Simulation summary

La2MgNbO6 (space group P2_1/c) by r2SCAN meta-GGA -> RMS atomic displacement (La, a axis, 298 K) 0.075 angstrom, rms displacement u_rms of La along [010] at T = 298 K 0.077 angstrom, rms displacement of La along c at 298 K 0.074 angstrom, RMS atomic displacement (Mg, a axis, 298 K) 0.070 angstrom, rms displacement u_rms of Mg along [010] at T = 298 K 0.072 angstrom, rms displacement of Mg along c at 298 K 0.068 angstrom
Sr5As2P6 (space group C2/m) by r2SCAN+rVV10 -> RMS atomic displacement (P, a axis, 298 K) 0.090 angstrom, rms displacement u_rms of P along [010] at T = 298 K 0.084 angstrom, rms displacement of P along c at 298 K 0.091 angstrom
La2Mo2O7 (space group I4_1/a) by r2SCAN+U -> rms displacement of La along c at 298 K 0.079 angstrom, rms displacement of La perpendicular to c at 298 K 0.080 angstrom, rms displacement of Mo along c at 298 K 0.056 angstrom, rms displacement of Mo perpendicular to c at 298 K 0.057 angstrom, rms displacement of O along c at 298 K 0.079 angstrom, rms displacement of O perpendicular to c at 298 K 0.078 angstrom
SrCu2(BO3)2 (space group I-42m) by r2SCAN meta-GGA -> rms displacement of Sr along c at 298 K 0.099 angstrom, rms displacement of Sr perpendicular to c at 298 K 0.092 angstrom, rms displacement of Cu along c at 298 K 0.154 angstrom, rms displacement of Cu perpendicular to c at 298 K 0.071 angstrom, rms displacement of B along c at 298 K 0.128 angstrom, rms displacement of B perpendicular to c at 298 K 0.073 angstrom